Q: What does r2SCAN+U give for W4Mn2K3Cs9O24 (No. 164)?
A: The theoretical density is 4.69 g/cm3 and the energy relative to the most stable decomposition products is -1 meV per atom.

Task: estimate the r2SCAN+rVV10 result for C9H14Br5Cu2N (P-1).
Answer: formation energy per atom -0.18 eV per atom

Q: What does DFT-r2SCAN give for ZnCo2V2 (No. 127)?
A: The maximum ρλ over the transport axes is 27.5 ×10⁻¹⁶ Ω m².

Task: estimate the DFT-r2SCAN result for Al6Ga5Zn (No. 12).
Answer: hyperbolic spectral bandwidth Δ(ħω) 0.00 eV and mean interband ε″ (800–2500 nm) 68

Q: What does DFT-r2SCAN give for NaGe2N3 (Cmc21)?
A: The theoretical E_g of the non-polar reference phase is 1.91 eV.

Task: estimate the DFT-r2SCAN result for AlGaCu2S4 (No. 82).
Answer: average Bader charge of Cu 0.53 e, average Bader charge of Ga 1.31 e, average Bader charge of Al 2.33 e and average Bader charge of S -1.17 e

Task: estimate the DFT-r2SCAN result for the 119Sn Mössbauer effect in SnBaO3 (No. 62).
Answer: isomer shift (IS) at the Sn site relative to CaSnO3 or SnO2 0.54 mm/s, tin quadrupole splitting Δ 1.91 mm/s, V_zz(Sn) -21.9 ×10²¹ V/m² and (V_xx − V_yy)/V_zz at the Sn site 0.56

Task: estimate the DFT-r2SCAN result for amorphous Co85Ta15 (remark: a learned potential made the glass).
Answer: density (d) 10.778 g/cm3, average CN 12.495, average bond distance 2.570 Å and per-atom formation energy 0.069 eV per atom

Q: What does DFT-r2SCAN give for Na9O2Br3 (No. 164)?
A: The electron effective mass m* is 0.35 m_0.

Task: estimate the DFT-r2SCAN result for HfRh5 (Cmmm) (+3% biaxial strain in the (100) plane) (remark: doubtful).
Answer: strain energy 25.60 meV per atom

Task: estimate the PET-MAD-S 1.6 (machine-learned potential) result for Ru2ZrSi (No. 225) (uniaxially strained by -1% along [001]).
Answer: average volume per atom 14.5 Å³/atom

Task: estimate the DFT-r2SCAN result for PdCoO2 on an AlP(001) substrate.
Answer: interface energy per unit area -3.05 J m⁻²

Task: estimate the r2SCAN+U and PBEsol+U result for CrPtSbO6 (No. 102).
Answer: largest thickness-shear coupling k² 0.1 %, maximum effective transverse piezoelectric coefficient e_31,f 0.12 C m⁻² and highest figure of merit for piezoelectric energy harvesting 0.15 GPa

Q: What does r2SCAN+U give for Ce2Br5 (No. 11)?
A: The electron m* (∥ b) is 32 m_0.

Task: estimate the DFT-r2SCAN result for IrNiVNb (No. 47).
Answer: density of states at the Fermi level 0.68 per eV per atom

Q: What does r2SCAN+rVV10 give for Mg4BAsSe4 (No. 29)?
A: The theoretical density is 4.23 g/cm3, the energy relative to the most stable decomposition products is 79 meV per atom and the crystal binding energy relative to isolated atoms is 3.87 eV per atom.

Task: estimate the r2SCAN + spin-orbit coupling result for PtNi2Co2 (No. 12).
Answer: spin-only saturation magnetization μ₀M_s 1.13 T

Task: estimate the rigid-ion Morse (force field) result for MgSc2SiO6 (P-6m2).
Answer: average volume per atom 11.3 Å³/atom

Task: estimate the DFT-r2SCAN result for AgPd9Cr2 (No. 123).
Answer: formation energy per atom -0.12 eV per atom

Task: estimate the DFT-HSE06 result for SrCa5Sb4 (C2/m).
Answer: theoretical bandgap energy 0.83 eV

Task: estimate the r2SCAN+U result for a neutral phosphorus monovacancy (V_P) in BaMn2O9P2 (No. 5) (at the P-rich extreme).
Answer: unrelaxed defect formation energy 15.44 eV and change in net magnetisation -1 Bohr magnetons

Q: What does DFT-r2SCAN give for IrCoFeV (No. 47)?
A: The μ_0M_s is 0.64 T and the spin polarization of the density of states at the Fermi level is -77 %.

Q: What does DFT (LDA) give for the (120) surface of Pd5Al2Si (Pbam)?
A: The E_surf is 1.84 J m⁻².

Task: estimate the DFT-HSE06 result for Ag3Gd2CsTe5 (No. 63).
Answer: theoretical min. direct gap 1.61 eV and theoretical band gap with SOC 1.43 eV